{"formula": "SrCaZn", "sg": "I4mm, #107", "xc": "DFT (r2SCAN)", "colour CIELAB (L*)": 88, "colour CIELAB (a*)": -6, "colour CIELAB (b*)": 19, "colour CIELAB (C*)": 20}
{"formula": "Zr3RuCu2", "sg": "P4/mmm, #123", "xc": "DFT (r2SCAN)", "colour CIELAB (L*)": 77, "colour CIELAB (a*)": 2, "colour CIELAB (b*)": 7, "colour CIELAB (C*)": 7}
{"formula": "double perovskite Ba2YReO6", "xc": "DFT (r2SCAN)", "colour CIELAB (L*)": 43, "colour CIELAB (a*)": -1, "colour CIELAB (b*)": -6, "colour CIELAB (C*)": 6}
{"formula": "Sr3PtCu", "sg": "P2_1/m, #11", "xc": "DFT (r2SCAN)", "colour CIELAB (L*)": 72, "colour CIELAB (a*)": 2, "colour CIELAB (b*)": 7, "colour CIELAB (C*)": 7}
{"formula": "Nb3PtN", "sg": "Cmcm, #63", "xc": "DFT (r2SCAN)", "colour CIELAB (L*)": 82, "colour CIELAB (a*)": -2, "colour CIELAB (b*)": 4, "colour CIELAB (C*)": 4}
{"formula": "CaPdCu4", "sg": "F-43m, #216", "xc": "DFT (r2SCAN)", "colour CIELAB (L*)": 80, "colour CIELAB (a*)": 2, "colour CIELAB (b*)": 1, "colour CIELAB (C*)": 3}
{"formula": "Mg3Pd", "sg": "P6_3cm, #185", "xc": "DFT (r2SCAN)", "colour CIELAB (L*)": 88, "colour CIELAB (a*)": 1, "colour CIELAB (b*)": 2, "colour CIELAB (C*)": 2}
{"formula": "La2Ir5B2", "sg": "R-3m, #166", "xc": "DFT (r2SCAN)", "colour CIELAB (L*)": 78, "colour CIELAB (a*)": 1, "colour CIELAB (b*)": 2, "colour CIELAB (C*)": 2}
{"formula": "Y8InS4", "sg": "I4/m, #87", "xc": "r²SCAN+rVV10", "colour CIELAB (L*)": 71, "colour CIELAB (a*)": -1, "colour CIELAB (b*)": 4, "colour CIELAB (C*)": 4}
{"formula": "Nb6AuIn", "sg": "Pm-3", "xc": "DFT (r2SCAN)", "colour CIELAB (L*)": 83, "colour CIELAB (a*)": 2, "colour CIELAB (b*)": 3, "colour CIELAB (C*)": 3}
{"formula": "U4Al7Si5", "sg": "I4/mmm, #139", "xc": "DFT (r2SCAN)", "colour CIELAB (L*)": 79, "colour CIELAB (a*)": 3, "colour CIELAB (b*)": 1, "colour CIELAB (C*)": 3}
{"formula": "ScRu2Ga", "sg": "Fm-3m, #225", "xc": "DFT (r2SCAN)", "colour CIELAB (L*)": 66, "colour CIELAB (a*)": -12, "colour CIELAB (b*)": 3, "colour CIELAB (C*)": 12}
{"formula": "ScHf3Zr2N6", "sg": "C2/m, #12", "xc": "DFT (r2SCAN)", "colour CIELAB (L*)": 95, "colour CIELAB (a*)": -4, "colour CIELAB (b*)": 14, "colour CIELAB (C*)": 15}
{"formula": "ordered BaMg0.5Zn0.5Sb2", "sg": "I-4m2, #119", "xc": "r²SCAN+rVV10", "colour CIELAB (L*)": 60, "colour CIELAB (a*)": -2, "colour CIELAB (b*)": -12, "colour CIELAB (C*)": 12}
{"formula": "ScMg4Pd5", "sg": "P4/mmm, #123", "xc": "DFT (r2SCAN)", "colour CIELAB (L*)": 82, "colour CIELAB (a*)": 1, "colour CIELAB (b*)": 10, "colour CIELAB (C*)": 10}
{"formula": "Mg2ScTa3N6", "sg": "C2/m, #12", "xc": "DFT (r2SCAN)", "colour CIELAB (L*)": 73, "colour CIELAB (a*)": 5, "colour CIELAB (b*)": 29, "colour CIELAB (C*)": 29}